DFT results

Fe2 O18 Se6 Zn3 in P21/c, no. 14 | r²SCAN+U | energy above hull 0.0 meV/atom | density 4.44 g/cm³; vs observed: Fe2 O18 Se6 Zn3 (monoclinic): density = 4.46 g/cm³ (calculated from X-ray cell)
Pd2Pt9In in P4/mmm | r2SCAN meta-GGA | resistivity times mean free path along worst axis 11.7 ×10⁻¹⁶ Ω m²
Ir3 Ni1 in P4/mmm, no. 123 | LDA+SOC | density of states within about 0.2 eV of the Fermi level 1.149 states/eV per atom
Ca1 La4 Mg2 in R-3m, no. 166 | r2SCAN meta-GGA | states at the Fermi level per eV per atom of its element (Ca 3d) 0.66 | states at the Fermi level per eV per atom of its element (La 5d) 1.27 | states at the Fermi level per eV per atom of its element (La 4f) 0.13
orthorhombic molybdenum hemicarbide, (100) in-plane biaxial strain of +1.5%, no out-of-plane cell relaxation | DFT (PBEsol) | density of states within about 0.4 eV of the Fermi level 0.572 states/eV per atom | energy relative to the unstrained cell 11.43 meV/atom | mean in-plane stress, positive in tension 9.808 GPa
Ge3S5 in C2/m | r²SCAN+rVV10 | volume 24.0 Å³/atom
N1 Pt1 V1 Zr2 in P4/mmm, no. 123 | r2SCAN meta-GGA | resistivity times mean free path along worst axis 168 ×10⁻¹⁶ Ω m²
minyulite (KAl2(PO4)2F·4H2O), p-type carriers | HSE06+SOC (remark: The holes are so heavy that they may hop rather than move in bands, which the calculation assumes) | Seebeck coefficient at 300 K (doping 1e+18 per cm³) 807 μV/K | Seebeck coefficient at 300 K (doping 1e+19 per cm³) 609 μV/K | Seebeck coefficient at 300 K (doping 1e+20 per cm³) 410 μV/K | Seebeck coefficient at 300 K (doping 1e+21 per cm³) 208 μV/K
Cu5 Ga3 in Cmmm, no. 65 | r2SCAN meta-GGA | interband ε2 (3 eV) 8.6 | interband ε2 (5 eV) 8.6
YAP (yttrium monoaluminate) | r2SCAN meta-GGA | lattice constant a 5.326 Å | lattice constant b 7.378 Å | lattice constant c 5.180 Å | density 5.348 g/cm³ | mean distance to the nearest neighbour 1.972 Å; vs observed: a = 3.68 Å (perovskite, cubic or pseudocubic cell, on the paper's own axes), density = 5.35 g/cm³ (orthorhombic perovskite)
YbSb2S4 in Pnma | r2SCAN meta-GGA | elastic constant (C11) 49.3 GPa | elastic constant (C12) 29.0 GPa | elastic constant (C13) 8.1 GPa | elastic constant (C22) 82.8 GPa | elastic constant (C23) 25.8 GPa | elastic constant (C33) 38.7 GPa
N8 Pm3 Sm5 in R-3m, no. 166 | r2SCAN meta-GGA | nearest neighbours (Sm–N) 2.53 Å | nearest neighbours (Pm–N) 2.54 Å
Ga1 In1 O5 Sr2 in Cmc21, no. 36 | r2SCAN meta-GGA | energy above hull 21 meV/atom | cohesive energy 5.04 eV/atom | density 5.95 g/cm³
Au3 Cd2 Si1 in R-3m, no. 166, constrained to the Cd2Ni3Si lattice | DFT (PBEsol) | lowest optical phonon at the zone centre (negative if imaginary) -86.62 cm⁻¹
Cl6 Cu1 K2 Mn1 in I4/mmm, no. 139 | HSE06 hybrid DFT | sizes of the largest moments within atomic spheres (Mn) 4.34 μB | sizes of the largest moments within atomic spheres (Cu) 0.59 μB
I2 Sr2 Te1 in P-3m1, no. 164 | r²SCAN+rVV10 | mean on site force constant (Sr) 65 N/m | mean on site force constant (Te) 67 N/m | mean on site force constant (I) 42 N/m
Rh1 S3 Sn1 in P21/m, no. 11 | r²SCAN+rVV10 | plasma frequency 1.83 eV | rms Fermi velocity 2.61 ×10⁵ m/s | resistivity times mean free path 40.5 ×10⁻¹⁶ Ω m² | lowest plasma frequency 1.42 eV | highest plasma frequency 2.39 eV | resistivity times mean free path along best axis 25.7 ×10⁻¹⁶ Ω m²
In2 La1 Mg1 Ni2 in P-3m1, no. 164 | r2SCAN meta-GGA | volume 20.7 Å³/atom
Br6 In1 Sr1 Y1 in P-31c, no. 163 | r²SCAN+rVV10 | energy above hull 44 meV/atom | cohesive energy 3.86 eV/atom | density 3.86 g/cm³
chalcopyrite CuBS2, carriers: both | PBEsol, with the gap widened to HSE06's | electronic permittivity with the gap widened to HSE06's 7.3 | static permittivity with the gap widened to HSE06's 8.5
Ti3SiC2/AlGaN2 (0001) contact | r²SCAN with HSE06 band edges (remark: this method failed its lab check) | electron barrier 2.07 eV | hole barrier 2.11 eV
Co3 Fe1 in Fm-3m, no. 225 | r2SCAN meta-GGA | mean linear thermal expansion at 300 K 8.7 ppm/K | mean linear thermal expansion from 300 to 1000 K 9.4 ppm/K | fully quasi harmonic thermal expansion at 300 K 9.0 ppm/K | electrons part of thermal expansion 0.1 ppm/K | mean Gruneisen parameter at 300 K 1.48 | thermal pressure at 300 K 5.1 MPa/K
YRuAsO in P4/nmm | r2SCAN meta-GGA | permittivity at 633 nm (ε1) 17 | permittivity at 633 nm (ε2) 13
InIrO4 in P21/c | r2SCAN meta-GGA | vibrational free energy (50 K) 70 meV/atom | vibrational free energy (100 K) 69 meV/atom | vibrational free energy (200 K) 60 meV/atom | vibrational free energy (298 K) 44 meV/atom | vibrational free energy (600 K) -39 meV/atom | vibrational free energy (1000 K) -205 meV/atom
B8 Ni8 Sr3 in C2/m, no. 12, double counting: fixed, bands: pbesol, kelvin: 600 | PBEsol+DMFT at 600 K with a fixed double counting, paramagnetic | paramagnet's gap by DMFT 0.0 eV | mass enhancement by DMFT 1.17 | electronic heat capacity coefficient γ by DMFT, per formula unit 15.5 mJ/(mol K²) | paramagnet's largest lasting local moment along one axis by DMFT 0.04 μB | largest instantaneous local moment along one axis by DMFT 1.04 μB
Rh1 Ru1 V1 in P63/mmc, no. 194 | r2SCAN meta-GGA | resistivity times mean free path along worst axis 15.7 ×10⁻¹⁶ Ω m²
Eu4 O12 Pa3 in P1, no. 1 | r2SCAN meta-GGA | net moment 1.42 μB/atom
C40 vanadium disilicide in P6222, no. 180 | r2SCAN meta-GGA | percent change of axes for 1 percent of volume (a) 0.36 | percent change of axes for 1 percent of volume (c) 0.28
Ag3 La4 Pt1 in P4/mmm, no. 123 | r2SCAN meta-GGA | electrons per atom (filled shells, Ag 4d) 9.7 | band centre from the Fermi level (filled shells, Ag 4d) -5.09 eV
Bi1 Cd1 Sb1 in P1, no. 1 | Meep, on r²SCAN | wire-grid extinction ratio at 193 nm 7.4 dB | wire-grid transmittance at 193 nm 24 %
Co1 Rh5 Sc6 in Cmmm, no. 65 | r2SCAN meta-GGA | states at the Fermi level 0.26 per eV per atom
La2IrPt3As4 in P-4m2 | r2SCAN meta-GGA | mean Bader charge (La) 1.66 e | mean Bader charge (Ir) -0.67 e | mean Bader charge (Pt) -0.78 e | mean Bader charge (As) -0.07 e